First-principles data

| Crystal | Space group | System | Functional | Remark | Result |
|---|---|---|---|---|---|
| Hf2(CN2)N2 | P-3m1 | holes | r2SCAN with spin–orbit coupling | - | maximum power factor divided by relaxation time at 300 K 13 ×10¹⁰ W/(m K² s); maximum power factor divided by relaxation time at 600 K 32 ×10¹⁰ W/(m K² s); maximum power factor divided by relaxation time at 900 K 55 ×10¹⁰ W/(m K² s) |
| W(110) (Im3̄m) on top of orthorhombic TaVO₅(100) | - | - | r2SCAN+rVV10 | this method failed a lab check: work of separation | work of separation (WoS) 2.03 J/m^2 |